Ag2SnH6 (space group P-3m1) by PBEsol -> cell volume V (Z = 1) 116.4 Å³, volume per atom 12.93 Å³
GaBAs2 (space group P3m1) by r2SCAN -> cell volume V (4 atoms) 72.25 Å³
VNi4Ga (space group C2/m) by r2SCAN -> cell volume V (12 atoms) 135.5 Å³
NiIrPt2 (space group Cmmm, No. 65) by r2SCAN -> cell volume V (Z = 2) 112.7 Å³
HfTi3O8 (space group P-4m2) by HSE06 -> cell volume V (12 atoms) 143.6 Å³, volume per atom 11.97 Å³
Hf2ZrNi (space group P4/mmm, No. 123) by r2SCAN+rVV10 -> cell volume V 75.34 Å³, number of formula units Z 1
Cs2NaInF6 (space group Fm-3m, No. 225) by PBE -> cell volume V 742.5 Å³, number of formula units Z 4, volume per atom 18.56 Å³
Fe3Co2 (space group P4/mmm) by MACE-MPA-0 (machine-learned potential) -> cell volume V (Z = 2) 117.1 Å³